Calculated properties

r2SCAN gives orthorhombic FeAsP in Pmn2₁ an energy spacing of the two uppermost valence bands of 0.23 eV.
r2SCAN+rVV10 gives orthorhombic BaSrMgSe₃ in Pnma an energy spacing of the two uppermost valence bands of 0.01 eV.
r2SCAN gives GaTiVO6 in P42nm an energy spacing of the two uppermost valence bands of 0.27 eV.
r2SCAN+rVV10 gives C18H15Cl3N2Zn in P-1 an energy spacing of the two uppermost valence bands of 0.16 eV.
r2SCAN+rVV10 gives BSeF in R3m an energy spacing of the two uppermost valence bands of 0.00 eV.
r2SCAN+rVV10 predicts that rhombohedral YHIBr in R3m has an energy spacing of the two uppermost valence bands of 0.05 eV.
r2SCAN+rVV10 gives monoclinic C₆H₁₁N₃ in C2/c an energy spacing of the two uppermost valence bands of 0.00 eV.
r2SCAN+rVV10 gives orthorhombic BaCu₂GeSe₄ in I222 an energy spacing of the two uppermost valence bands of 1.30 eV.
r2SCAN predicts that rhombohedral Sr₇ZrSi₆O₂₁ in R3̄ has an energy spacing of the two uppermost valence bands of 0.00 eV.
r2SCAN+rVV10 gives trigonal Ba₂SrSb₂ in P3̄m1 an energy spacing of the two uppermost valence bands of 1.06 eV.
r2SCAN+rVV10 predicts that triclinic C₁₅H₁₀Br₂O in P1̄ has an energy spacing of the two uppermost valence bands of 0.01 eV.
r2SCAN+rVV10 predicts that moctezumite (PbUTe₂O₈) has an energy spacing of the two uppermost valence bands of 0.00 eV.
r2SCAN predicts that orthorhombic Pt₃V₂S₈ in Pbam has an energy spacing of the two uppermost valence bands of 0.00 eV.
r2SCAN gives rhombohedral Co₂Sn₃S₃ in R3̄ an energy spacing of the two uppermost valence bands of 0.42 eV.
r2SCAN gives LaAgO2 in R-3m an energy spacing of the two uppermost valence bands of 0.00 eV.
r2SCAN predicts that Cu2HgSiSe2S2 in C2 has an energy spacing of the two uppermost valence bands of 0.02 eV.